Simulation summary

1. Ca2 Hf1 O4 in Pbam, temperature: 300, mass of: Ca, mass: 137.0: Boltzmann equation in r2SCAN, with Ca's mass set to 137 share of the lattice thermal conductivity that is tunnelling between modes at 300 K by the Boltzmann equation in r2SCAN, with one element's mass changed 4.01 %, share of the heat-carrying phonons' scattering that is by four-phonon collisions at 300 K by the Boltzmann equation in r2SCAN, with one element's mass changed 5.8 %, free path beyond which half of the heat is carried at 300 K by the Boltzmann equation in r2SCAN, with one element's mass changed 41.4 nm, lattice thermal conductivity along a at 300 K by the Boltzmann equation in r2SCAN, with one element's mass changed 6.35 W/(m K), lattice thermal conductivity along b at 300 K by the Boltzmann equation in r2SCAN, with one element's mass changed 6.25 W/(m K), lattice thermal conductivity along c at 300 K by the Boltzmann equation in r2SCAN, with one element's mass changed 11.19 W/(m K)
2. chalcopyrite BeGeAs₂, temperature: 300, mass of: Be, mass: 65.4: Boltzmann equation in r2SCAN, with Be's mass set to 65.4 share of the lattice thermal conductivity that is tunnelling between modes at 300 K by the Boltzmann equation in r2SCAN, with one element's mass changed 1.02 %, share of the heat-carrying phonons' scattering that is by four-phonon collisions at 300 K by the Boltzmann equation in r2SCAN, with one element's mass changed 6.6 %, free path beyond which half of the heat is carried at 300 K by the Boltzmann equation in r2SCAN, with one element's mass changed 120.1 nm, lattice thermal conductivity along a at 300 K by the Boltzmann equation in r2SCAN, with one element's mass changed 37.43 W/(m K), lattice thermal conductivity along b at 300 K by the Boltzmann equation in r2SCAN, with one element's mass changed 37.43 W/(m K), lattice thermal conductivity along c at 300 K by the Boltzmann equation in r2SCAN, with one element's mass changed 37.05 W/(m K)